{"formula": "Li3PaU2S6", "sg": "C2/m, #12", "xc": "r²SCAN", "protactinium 6d occupation number per atom": 2.6, "protactinium 5f occupation number per atom": 1.8, "centre of gravity of the occupied Pa 5f states with respect to the Fermi energy [eV]": -1.52, "uranium 6d occupation number per atom": 2.3, "uranium 5f occupation number per atom": 3.0, "centre of gravity of the occupied U 5f states with respect to the Fermi energy [eV]": -1.05}
{"formula": "Ca3IrSn3", "sg": "C2/m, #12", "xc": "r²SCAN", "bulk modulus K [GPa]": 55}
{"formula": "diindium pentatelluride(I)", "case": "n-type carriers", "xc": "HSE06+SOC", "peak relaxation-time-normalized power factor at 300 K [×10¹⁰ W/(m K² s)]": 5.4, "peak relaxation-time-normalized power factor at 600 K [×10¹⁰ W/(m K² s)]": 14, "peak relaxation-time-normalized power factor at 900 K [×10¹⁰ W/(m K² s)]": 21}
{"formula": "RbNpF6", "sg": "R-3, #148", "xc": "r²SCAN", "energy separation to the next valence band of the same spin [eV]": 0.49, "magnitude of the VBM offset between spin channels [eV]": 2.66}
{"formula": "InSn2Se3", "sg": "I4/mmm, #139", "xc": "r²SCAN+rVV10", "resistivity × MFP, worst axis [×10⁻¹⁶ Ω m²]": 59.3}
{"formula": "Ir8In", "sg": "I4/mmm, #139", "xc": "r²SCAN", "V_zz(In) [×10²¹ V/m²]": 2.67, "EFG asymmetry (In)": 0.00, "In quadrupolar coupling constant C_Q (absolute value) [MHz]": 49.9, "In NQR frequency ν_NQR (highest line) [MHz]": 8.32}
{"formula": "CaYCuTeSe2", "sg": "Cmcm, #63", "case": "Cr replacing Cu, at the chemical potential limit most favorable to the defect", "xc": "r²SCAN+rVV10 with HSE06 band edges", "remark": "further charges may be stable", "E_f(q = +2, E_F = E_VBM) [eV]": 1.12, "E_f(q = +1, E_F = E_VBM) [eV]": 1.07, "E_f(q = 0, E_F = E_VBM) [eV]": 1.40}
{"formula": "Ba2Zn2P2O", "sg": "C2/m, #12", "xc": "r²SCAN shifted to the HSE06 gap", "n(589 nm) nearly ⊥ bc": 2.88, "RI at 589 nm (5° from the c axis)": 3.19, "index of refraction for b-polarized light (589 nm)": 3.26}
{"formula": "(001)-oriented AuAsTe surface", "sg": "P-1, #2", "case": "12.1-Å-thick slab", "xc": "PBEsol", "density of electronic states g(E) within roughly 0.2 eV on either side of the Fermi level [states/eV per atom]": 0.402}
{"formula": "(001)-oriented MnP-type palladium monosilicide surface", "sg": "Pnma, #62", "case": "outermost layer Si, subsurface Pd", "xc": "r²SCAN", "surface energy σ [J/m2]": 1.46}
{"formula": "Be4Sb2SiTe3", "sg": "I-4m2, #119", "case": "temperature: 300", "xc": "r²SCAN", "lattice thermal conductivity along [001] at 300 K obtained by solving the BTE with r2SCAN force constants [W m-1 K-1]": 33.85, "lattice thermal conductivity enhancement on isotopic purification at 300 K (r2SCAN) [%]": 43.3}
{"formula": "CoNi2Si6", "sg": "P-3m1, #164", "xc": "r²SCAN", "mean atomic volume [Å^3/atom]": 12.7}